Task: estimate the PBEsol result for Mg₂Cu₃Sb (P3̄m1, no. 164).
Answer: unit-cell volume 95.69 Å³ and number of formula units Z 1

Q: What does r²SCAN give for Ni3B (I-42m)?
A: The cell volume (Z = 8) is 289.8 Å³.

Q: What does PBEsol give for PdAgO2 (Pmmm)?
A: The cell volume is 53.55 Å³, the number of formula units Z is 1 and the volume per atom is 13.39 Å³.

Q: What does PBEsol give for RhSb (Pnma)?
A: The unit cell volume is 145.8 Å³ and the number of atoms in the cell is 8.

Q: What does rVV10 give for PdSe2 (Pa-3)?
A: The cell volume (Z = 4) is 255.5 Å³.

Q: What does BEEF-vdW give for Ta₃NbAs₄ (C2, no. 5)?
A: The unit-cell volume is 283.1 Å³ and the number of formula units Z is 2.

Q: What does r²SCAN give for BaTiO3 (P63/mmc)?
A: The conventional cell volume (Z = 4) is 271.8 Å³.

Q: What does LDA give for Co5Al4Ge (P4/mmm) (remark: doubtful)?
A: The cell volume (10 atoms) is 110.1 Å³.